First-principles data

CaYAu2Zn2 (C2/m); AM05; average DOS within approximately ±0.4 eV of the Fermi level 0.615 states/eV per atom
NbWAlC (P-3m1), Hg substituting for Al, 1 in 8; hybrid DFT (HSE06); average DOS within approximately ±0.4 eV of the Fermi level 0.319 states/eV per atom
barium strontium gallium silicide Ba<sub>3</sub>SrGa<sub>4</sub>Si<sub>4</sub> (P-6m2, no. 187), uniaxially strained by -0.75% along [0001]; MS-PBEl; average DOS within approximately ±0.4 eV of the Fermi level 0.429 states/eV per atom; strain energy E<sub>s</sub> 0.421 meV/atom; σ<sub>uniaxial</sub> (tensile > 0) -0.546 GPa
Sr2MnPt3Si4 (P-4m2); hybrid DFT (HSE06); average DOS within approximately ±0.4 eV of the Fermi level 0.349 states/eV per atom; DOS spin polarization near E<sub>F</sub> 3.04 %; maximum local spin moment 4.127 μ_B
intermetallic Ag<sub>7</sub>Al (C2/m, no. 12), neutral antisite Al on the Ag sublattice (next to 12 Ag), supercell of 32 atoms; BEEF-vdW; average DOS within approximately ±0.4 eV of the Fermi level 0.288 states/eV per atom
intermetallic Co<sub>2</sub>PtCu<sub>5</sub> (Cmmm, no. 65), Ru replacing Co (next to 2 Co and 10 Cu), 1 in every 8 substituted; DFT-PBEsol; average DOS within approximately ±0.4 eV of the Fermi level 0.911 states/eV per atom; DOS spin polarization near E<sub>F</sub> -57.04 %; maximum local spin moment 1.641 μ_B
intermetallic CaY<sub>2</sub>Ag<sub>2</sub>Au (I4mm, no. 107); HISS; average DOS within approximately ±0.4 eV of the Fermi level 0.530 states/eV per atom
chromium molybdenum osmium silicide CrMo<sub>2</sub>Os<sub>6</sub>Si<sub>3</sub> (Immm, no. 71); vdW-DF-cx; average DOS within approximately ±0.4 eV of the Fermi level 0.869 states/eV per atom
Sr3Rh2Cu (R-3c), neutral Sr vacancy, 24-atom cell; r2SCAN+rVV10; average DOS within approximately ±0.4 eV of the Fermi level 0.521 states/eV per atom
intermetallic Nb<sub>4</sub>V<sub>2</sub>Cu<sub>3</sub>Au (Amm2, no. 38); r2SCAN+SOC; average DOS within approximately ±0.4 eV of the Fermi level 0.651 states/eV per atom
palladium silver selenide Pd<sub>2</sub>AgSe<sub>4</sub> (I4<sub>1</sub>/amd, no. 141); DFT-PBEsol; average DOS within approximately ±0.4 eV of the Fermi level 0.476 states/eV per atom
L12 Pt<sub>3</sub>Ag (Pm-3m, no. 221), Sr replacing Ag, 1 in every 8 substituted; DFT (r2SCAN); average DOS within approximately ±0.4 eV of the Fermi level 0.834 states/eV per atom
intermetallic NiRuAl<sub>3</sub> (Cmmm, no. 65), periodic 1/1 multilayer; hybrid DFT (HSE06); average DOS within approximately ±0.4 eV of the Fermi level 0.330 states/eV per atom
BaCa3Sr2Fe2O12 (P-4); DFT-PBEsol (remark: doubtful); average DOS within approximately ±0.4 eV of the Fermi level 0.412 states/eV per atom; DOS spin polarization near E<sub>F</sub> -43.54 %
hafnium titanium vanadium oxide Hf<sub>2</sub>TiVO<sub>8</sub> (Imm2, no. 44); DFT-PBEsol (remark: doubtful); average DOS within approximately ±0.4 eV of the Fermi level 0.294 states/eV per atom
nickel germanide NiGe<sub>4</sub> (P3<sub>1</sub>21, no. 152), +2% biaxial strain in (0001), no Poisson relaxation; DFT (r2SCAN); average DOS within approximately ±0.4 eV of the Fermi level 0.373 states/eV per atom; strain energy E<sub>s</sub> 8.355 meV/atom; mean biaxial stress (tension positive) 4.071 GPa
intermetallic Ru<sub>2</sub>Al<sub>11</sub>Pb (Imm2, no. 44), near pair; r2SCAN+SOC; average DOS within approximately ±0.4 eV of the Fermi level 0.330 states/eV per atom
intermetallic TiAu<sub>4</sub>Zn<sub>3</sub> (P4/mmm, no. 123); SG4; average DOS within approximately ±0.4 eV of the Fermi level 0.472 states/eV per atom
HfTiS<sub>2</sub>Se<sub>2</sub> (C2/m, no. 12); DFT (LDA); average DOS within approximately ±0.4 eV of the Fermi level 0.331 states/eV per atom
Co2Zn2SnGe (Amm2), 1 + 1 superlattice; vdW-DF; average DOS within approximately ±0.4 eV of the Fermi level 0.613 states/eV per atom
CaYTeSe (Cm, no. 8); N12; average DOS within approximately ±0.4 eV of the Fermi level 0.389 states/eV per atom
intermetallic NbMoRu<sub>6</sub> (P4/mmm, no. 123), W replacing Nb, 1 in every 4 substituted; r2SCAN+SOC; average DOS within approximately ±0.4 eV of the Fermi level 0.963 states/eV per atom
Ba2Pd3AgSb4 (P-4m2); r2SCAN+rVV10; average DOS within approximately ±0.4 eV of the Fermi level 0.435 states/eV per atom
intermetallic TiIr<sub>2</sub>Ga (P4/mmm, no. 123); hybrid DFT (HSE06); average DOS within approximately ±0.4 eV of the Fermi level 0.285 states/eV per atom